HSE06 predicts that U3ZnNa4N8 (R-3m) has a calculated band gap with SOC of 2.12 eV.
r²SCAN gives Sn3Mg4Ba (P4/mmm) a calculated band gap with SOC of 0.00 eV.
r²SCAN predicts that IrZr5 (C2/m) has a calculated band gap with SOC of 0.00 eV.
r²SCAN predicts that Pt2PdLa (R-3m) has a calculated band gap with SOC of 0.00 eV.
r²SCAN gives Au5Pd6Mg (Cmmm) a calculated band gap with SOC of 0.00 eV.
HSE06 predicts that AgRaLiAs2 (I-4m2) has a calculated band gap with SOC of 0.00 eV.
r²SCAN predicts that AuNi2Fe (Pmmm) has a calculated band gap with SOC of 0.00 eV.
r²SCAN predicts that Hf4Zn2Al5 (P2/m) has a calculated band gap with SOC of 0.00 eV.
r²SCAN gives Ir2Mg2Si (C2/c) a calculated band gap with SOC of 0.00 eV.
r²SCAN+rVV10 gives In8SnBi6 (R-3) a calculated band gap with SOC of 0.00 eV.
r²SCAN gives Sr2MgAu4Si3 (P-4m2) a calculated band gap with SOC of 0.00 eV.
r²SCAN predicts that Ga3IrY2 (Cm) has a calculated band gap with SOC of 0.00 eV.